DFT results

Q: What does r²SCAN+rVV10 give for MgRb$_2$Te$_2$ in Ibam, no. 72 (T = 300 K)?
A: The lattice thermal conductivity is 0.79 W/m·K, the lattice thermal conductivity without isotope scattering is 0.80 W/m·K, the lattice thermal conductivity including grain-boundary scattering (100 nm grains) is 0.64 W/m·K, the lattice contribution to the thermal diffusivity is 0.79 mm²/s, the constant-volume heat capacity is 1.00 MJ/(m³ K) and the mode-heat-capacity-weighted average anharmonic linewidth as a percentage of frequency is 3.0.

Q: What does r²SCAN+rVV10 give for BaMg$_2$Se$_3$ in Immm, no. 71 (T = 600 K)?
A: The lattice thermal conductivity is 1.2 W/m·K, the lattice thermal conductivity without isotope scattering is 1.2 W/m·K, the lattice thermal conductivity including grain-boundary scattering (100 nm grains) is 0.97 W/m·K, the lattice contribution to the thermal diffusivity is 0.76 mm²/s, the constant-volume heat capacity is 1.56 MJ/(m³ K) and the mode-heat-capacity-weighted average anharmonic linewidth as a percentage of frequency is 7.1.

Q: What does r²SCAN+rVV10 give for BiSiTe$_3$ in R$\bar{3}$, no. 148 (T = 600 K)?
A: The lattice thermal conductivity is 1.0 W/m·K, the lattice thermal conductivity without isotope scattering is 1.0 W/m·K, the lattice thermal conductivity including grain-boundary scattering (100 nm grains) is 0.79 W/m·K, the lattice contribution to the thermal diffusivity is 0.86 mm²/s, the constant-volume heat capacity is 1.21 MJ/(m³ K) and the mode-heat-capacity-weighted average anharmonic linewidth as a percentage of frequency is 3.9.

Task: estimate the r²SCAN+rVV10 result for Ga$_2$MgSe$_2$Te$_2$ in P1, no. 1 (T = 300 K).
Answer: lattice thermal conductivity 5.2 W/m·K, lattice thermal conductivity without isotope scattering 5.4 W/m·K, lattice thermal conductivity including grain-boundary scattering (100 nm grains) 2.8 W/m·K, lattice contribution to the thermal diffusivity 3.8 mm²/s, constant-volume heat capacity 1.37 MJ/(m³ K) and mode-heat-capacity-weighted average anharmonic linewidth as a percentage of frequency 0.88

Q: What does r²SCAN+U give for CrVO4-type vanadium(III) phosphate in Cmcm, no. 63 (T = 600 K)?
A: The lattice thermal conductivity is 9.8 W/m·K, the lattice thermal conductivity without isotope scattering is 9.8 W/m·K, the lattice thermal conductivity including grain-boundary scattering (100 nm grains) is 7.3 W/m·K, the lattice contribution to the thermal diffusivity is 3.0 mm²/s, the constant-volume heat capacity is 3.32 MJ/(m³ K) and the mode-heat-capacity-weighted average anharmonic linewidth as a percentage of frequency is 2.0.

Q: What does r2SCAN meta-GGA give for Ba$_3$NaO$_6$Ta in R$\bar{3}$c, no. 167 (T = 300 K)?
A: The lattice thermal conductivity is 3.5 W/m·K, the lattice thermal conductivity without isotope scattering is 3.5 W/m·K, the lattice thermal conductivity including grain-boundary scattering (100 nm grains) is 2.5 W/m·K, the lattice contribution to the thermal diffusivity is 1.6 mm²/s, the constant-volume heat capacity is 2.13 MJ/(m³ K) and the mode-heat-capacity-weighted average anharmonic linewidth as a percentage of frequency is 2.7.

Task: estimate the r2SCAN meta-GGA result for CaGe$_2$N$_4$Zn in I$\bar{4}$, no. 82 (T = 300 K).
Answer: lattice thermal conductivity along the a axis 13 W/m·K, LTC along the b-axis 13 W/m·K and κ$_L$ along c 12 W/m·K

Task: estimate the r2SCAN meta-GGA result for zinc metagermanate in C2/c, no. 15 (T = 300 K).
Answer: lattice thermal conductivity along the a axis 3.8 W/m·K, LTC along the b-axis 3.5 W/m·K and κ$_L$ along c 5.0 W/m·K

Task: estimate the r2SCAN meta-GGA result for AsCrTe in Pca2$_1$, no. 29 (T = 300 K).
Answer: lattice thermal conductivity along the a axis 14 W/m·K, LTC along the b-axis 13 W/m·K and κ$_L$ along c 15 W/m·K

Task: estimate the r²SCAN+rVV10 result for ordered Ga$_{0.75}$Al$_{0.25}$Se in P6$_3$mc, no. 186 (T = 300 K).
Answer: lattice thermal conductivity along the a axis 25 W/m·K, LTC along the b-axis 25 W/m·K and κ$_L$ along c 0.84 W/m·K

Task: estimate the r2SCAN meta-GGA result for nickel monoboride in Cmcm, no. 63 (T = 600 K) (remark: metallic, and in good metals electrons carry most of the heat; by r2SCAN, their part is 75 W/(m K) at 300 K; the lattice part leaves out scattering by electrons, so may be too high).
Answer: lattice thermal conductivity along the a axis 8.9 W/m·K, LTC along the b-axis 9.4 W/m·K and κ$_L$ along c 12 W/m·K

Task: estimate the r2SCAN meta-GGA result for GaS$_3$Sc in Pnma, no. 62 (T = 300 K).
Answer: lattice thermal conductivity 9.5 W/m·K, lattice thermal conductivity without isotope scattering 9.6 W/m·K, lattice thermal conductivity including grain-boundary scattering (100 nm grains) 4.8 W/m·K, lattice contribution to the thermal diffusivity 6.0 mm²/s, constant-volume heat capacity 1.60 MJ/(m³ K) and mode-heat-capacity-weighted average anharmonic linewidth as a percentage of frequency 1.2

Q: What does r²SCAN+rVV10 give for CdZn2Te3 in Cc (at 300 K)?
A: The lattice thermal conductivity is 5.9 W/m·K, the lattice thermal conductivity without isotope scattering is 6.0 W/m·K, the lattice thermal conductivity including grain-boundary scattering (100 nm grains) is 2.5 W/m·K, the lattice contribution to the thermal diffusivity is 4.4 mm²/s, the constant-volume heat capacity is 1.33 MJ/(m³ K) and the mode-heat-capacity-weighted average anharmonic linewidth as a percentage of frequency is 1.3.

Q: What does r²SCAN+rVV10 give for NaPSn in P6$_3$mc, no. 186 (T = 300 K)?
A: The lattice thermal conductivity is 4.0 W/m·K, the lattice thermal conductivity without isotope scattering is 4.1 W/m·K, the lattice thermal conductivity including grain-boundary scattering (100 nm grains) is 2.8 W/m·K, the lattice contribution to the thermal diffusivity is 2.6 mm²/s, the constant-volume heat capacity is 1.54 MJ/(m³ K) and the mode-heat-capacity-weighted average anharmonic linewidth as a percentage of frequency is 2.9.

Task: estimate the r²SCAN+rVV10 result for AlBa$_3$P$_3$ in Cmce, no. 64 (T = 300 K).
Answer: lattice thermal conductivity 1.5 W/m·K, lattice thermal conductivity without isotope scattering 1.5 W/m·K, lattice thermal conductivity including grain-boundary scattering (100 nm grains) 1.0 W/m·K, lattice contribution to the thermal diffusivity 1.2 mm²/s, constant-volume heat capacity 1.28 MJ/(m³ K) and mode-heat-capacity-weighted average anharmonic linewidth as a percentage of frequency 2.6

Task: estimate the r2SCAN meta-GGA result for HoAlO3 in Pnma (at 300 K).
Answer: lattice thermal conductivity along the a axis 9.9 W/m·K, LTC along the b-axis 13 W/m·K and κ$_L$ along c 12 W/m·K

Q: What does r2SCAN meta-GGA give for FMgSbSr in P4/nmm, no. 129 (T = 300 K)?
A: The lattice thermal conductivity along the a axis is 3.7 W/m·K, the LTC along the b-axis is 3.7 W/m·K and the κ$_L$ along c is 2.3 W/m·K.

Task: estimate the r2SCAN meta-GGA result for orthorhombic zinc germanium nitride (T = 600 K).
Answer: lattice thermal conductivity 28 W/m·K, lattice thermal conductivity without isotope scattering 29 W/m·K, lattice thermal conductivity including grain-boundary scattering (100 nm grains) 11 W/m·K, lattice contribution to the thermal diffusivity 8.4 mm²/s, constant-volume heat capacity 3.30 MJ/(m³ K) and mode-heat-capacity-weighted average anharmonic linewidth as a percentage of frequency 1.6

Q: What does r²SCAN+rVV10 give for Ga$_2$Se$_2$SrTe$_2$ in Cccm, no. 66 (T = 600 K)?
A: The lattice thermal conductivity is 0.82 W/m·K, the lattice thermal conductivity without isotope scattering is 0.83 W/m·K, the lattice thermal conductivity including grain-boundary scattering (100 nm grains) is 0.70 W/m·K, the lattice contribution to the thermal diffusivity is 0.60 mm²/s, the constant-volume heat capacity is 1.37 MJ/(m³ K) and the mode-heat-capacity-weighted average anharmonic linewidth as a percentage of frequency is 4.1.

Task: estimate the r²SCAN+U result for CsNiPdF5 in Imma (at 300 K).
Answer: lattice thermal conductivity 1.1 W/m·K, lattice thermal conductivity without isotope scattering 1.1 W/m·K, lattice thermal conductivity including grain-boundary scattering (100 nm grains) 1.0 W/m·K, lattice contribution to the thermal diffusivity 0.48 mm²/s, constant-volume heat capacity 2.23 MJ/(m³ K) and mode-heat-capacity-weighted average anharmonic linewidth as a percentage of frequency 8.0

Q: What does r2SCAN meta-GGA give for CaO$_4$Ru in Pbcn, no. 60 (T = 600 K)?
A: The lattice thermal conductivity is 1.5 W/m·K, the lattice thermal conductivity without isotope scattering is 1.5 W/m·K, the lattice thermal conductivity including grain-boundary scattering (100 nm grains) is 1.5 W/m·K, the lattice contribution to the thermal diffusivity is 0.53 mm²/s, the constant-volume heat capacity is 2.91 MJ/(m³ K) and the mode-heat-capacity-weighted average anharmonic linewidth as a percentage of frequency is 7.6.

Q: What does r²SCAN+rVV10 give for Nb$_2$NiS$_4$Se$_2$ in C2/m, no. 12 (T = 600 K)?
A: The lattice thermal conductivity along the a axis is 1.2 W/m·K, the LTC along the b-axis is 15 W/m·K and the κ$_L$ along c is 5.0 W/m·K.

Q: What does r²SCAN+rVV10 give for ZnAl2Te4 in I-4 (at 300 K)?
A: The lattice thermal conductivity is 6.3 W/m·K, the lattice thermal conductivity without isotope scattering is 6.5 W/m·K, the lattice thermal conductivity including grain-boundary scattering (100 nm grains) is 3.3 W/m·K, the lattice contribution to the thermal diffusivity is 4.9 mm²/s, the constant-volume heat capacity is 1.28 MJ/(m³ K) and the mode-heat-capacity-weighted average anharmonic linewidth as a percentage of frequency is 0.70.

Q: What does r2SCAN meta-GGA give for LaN$_4$PZn$_2$ in I$\bar{4}$2m, no. 121 (T = 300 K)?
A: The lattice thermal conductivity is 8.5 W/m·K, the lattice thermal conductivity without isotope scattering is 8.7 W/m·K, the lattice thermal conductivity including grain-boundary scattering (100 nm grains) is 4.8 W/m·K, the lattice contribution to the thermal diffusivity is 3.4 mm²/s, the constant-volume heat capacity is 2.51 MJ/(m³ K) and the mode-heat-capacity-weighted average anharmonic linewidth as a percentage of frequency is 1.6.

Task: estimate the r2SCAN meta-GGA result for F$_6$GaPd in P$\bar{1}$, no. 2 (T = 600 K).
Answer: lattice thermal conductivity along the a axis 4.5 W/m·K, LTC along the b-axis 3.9 W/m·K and κ$_L$ along c 5.6 W/m·K

Task: estimate the r2SCAN meta-GGA result for Ag2B2SeS3 in C2 (at 300 K).
Answer: lattice thermal conductivity 1.5 W/m·K, lattice thermal conductivity without isotope scattering 1.5 W/m·K, lattice thermal conductivity including grain-boundary scattering (100 nm grains) 1.3 W/m·K, lattice contribution to the thermal diffusivity 0.74 mm²/s, constant-volume heat capacity 2.03 MJ/(m³ K) and mode-heat-capacity-weighted average anharmonic linewidth as a percentage of frequency 3.4

Task: estimate the r²SCAN+U result for CoMgO$_6$Te in P$\bar{3}$1c, no. 163 (T = 300 K).
Answer: lattice thermal conductivity along the a axis 9.5 W/m·K, LTC along the b-axis 9.5 W/m·K and κ$_L$ along c 5.0 W/m·K

Q: What does r2SCAN meta-GGA give for NOSe$_2$Y$_3$ in C2/m, no. 12 (T = 300 K)?
A: The lattice thermal conductivity along the a axis is 3.7 W/m·K, the LTC along the b-axis is 6.7 W/m·K and the κ$_L$ along c is 3.6 W/m·K.

Q: What does r2SCAN meta-GGA give for ThNCl in P4/nmm (at 600 K)?
A: The lattice thermal conductivity is 3.9 W/m·K, the lattice thermal conductivity without isotope scattering is 4.0 W/m·K, the lattice thermal conductivity including grain-boundary scattering (100 nm grains) is 3.4 W/m·K, the lattice contribution to the thermal diffusivity is 1.9 mm²/s, the constant-volume heat capacity is 2.03 MJ/(m³ K) and the mode-heat-capacity-weighted average anharmonic linewidth as a percentage of frequency is 3.7.

Task: estimate the r²SCAN+rVV10 result for Ba$_4$BiOSb in I4mm, no. 107 (T = 600 K).
Answer: lattice thermal conductivity 0.68 W/m·K, lattice thermal conductivity without isotope scattering 0.68 W/m·K, lattice thermal conductivity including grain-boundary scattering (100 nm grains) 0.59 W/m·K, lattice contribution to the thermal diffusivity 0.60 mm²/s, constant-volume heat capacity 1.12 MJ/(m³ K) and mode-heat-capacity-weighted average anharmonic linewidth as a percentage of frequency 7.3

Task: estimate the r²SCAN+rVV10 result for MgSe$_4$SnZn in I$\bar{4}$, no. 82 (T = 600 K).
Answer: lattice thermal conductivity along the a axis 2.2 W/m·K, LTC along the b-axis 2.2 W/m·K and κ$_L$ along c 2.5 W/m·K

Q: What does r2SCAN meta-GGA give for C$_2$NaO$_2$ in P2$_1$/c, no. 14 (T = 300 K)?
A: The lattice thermal conductivity along the a axis is 1.5 W/m·K and the κ$_L$ along c is 1.3 W/m·K.